- Al, interstitial N diffusion: r2SCAN migration barrier (in all three dimensions) 1.05 eV
- delafossite CuInO2, interstitial Cu diffusion, ion charge: 1, path: the easiest: HSE06 on a learned potential's paths migration barrier 0.17 eV
- ordered In0.5Ga0.5As, diffusion of the S(As)-V(As) complex, ordered zinc-blende, charge state +2: HSE06 (remark: The search reached its limit of time before it had tried every likely hop, so a lower path is likelier than usual; The guest and the vacancy have formal charges of one sign, so they may repel, and be kept together only by the definition; this method missed its lab check) migration barrier (along [0 1 0]) 2.32 eV
- AlN, diffusion of the P(N)-V(N) complex, charge state +1: HSE06 migration barrier (within the (0 0 1) plane) 4.97 eV, top of the highest hop in which the guest moves 3.62 eV
- GaN, interstitial Si diffusion, charge state +2: RPA+ on HSE06's orbitals (remark: In r2SCAN a form with the displaced host atom further from the guest, or the host further rearranged, lies up to 0.3 eV below the lowest compact form; this method missed its lab check) migration barrier (within the (0 0 1) plane) 1.14 eV
- SiC, interstitial In diffusion, 3C, charge state +3: CCSD(T) embedded in RPA+ (remark: this method missed its lab check) migration barrier (in all three dimensions) 3.69 eV
- La2O3, diffusion of the Al(La)-V(La) complex, hexagonal, charge state -3: RPA+ on r²SCAN's orbitals (remark: The lowest form's or the saddle's largest moves, in the smaller cell and then in HSE06, add up to over 0.8 Å, so HSE06's value is less sure; this method missed its lab check) migration barrier (within the (0 0 1) plane) 1.61 eV
- α-PbO (P4/nmm), Pb migration by the vacancy mechanism, charge: 2, path: the easiest: HSE06 on a learned potential's paths migration barrier 1.09 eV
- Rh, vacancy-mediated vanadium diffusion on the Rh sublattice: r2SCAN migration barrier (in all three dimensions) 1.59 eV, top of the highest hop in which the guest moves 1.44 eV, activation energy of diffusion 3.50 eV, vacancy formation energy 1.81 eV, solute-vacancy binding energy (positive if they attract) -0.10 eV
- ordered Hf0.5Zr0.5O2, interstitial Zn diffusion, ordered ferroelectric, charge state +2: CCSD(T) embedded in RPA+ (remark: this method missed its lab check) migration barrier (along [1 0 0]) 1.68 eV
- AlAs (F-43m), H migration by the interstitial mechanism, zinc-blende, charge -1: HSE06 migration barrier (in all three dimensions) 1.30 eV
- HfO2 (Pca21), Be migration by the interstitial mechanism, polar orthorhombic, charge +2: HSE06 migration barrier (along [0 0 1]) 0.87 eV
- GaAs, interstitial Cr diffusion, charge state +1, unpaired electrons: 5: RPA+ on r²SCAN's orbitals migration barrier (in all three dimensions) 0.48 eV
- ZrSiO4, interstitial C diffusion, zircon-type, charge state +4: r2SCAN (remark: this method missed its lab check) migration barrier (along [0 0 1]) 2.14 eV
- olivine Mg2SiO4, vacancy-mediated Mg self-diffusion, ion charge: 2, path: the easiest: HSE06 on a learned potential's paths migration barrier 0.78 eV
- HfSiO4 (I41/amd, tetragonal), interstitial S diffusion, zircon-type, charge state -2: r2SCAN (remark: In r2SCAN a form with the displaced host atom further from the guest, or the host further rearranged, lies up to 0.7 eV below the lowest compact form) migration barrier (along [0 0 1]) 0.37 eV, upper bound on the migration barrier (in all three dimensions) 0.50 eV